Simulation summary

1. ScInTe2 (R-3m, No. 166), compare: mixture: RPBE volume in RPBE 32.70 Å³ per atom, formation energy in RPBE -0.854 eV per atom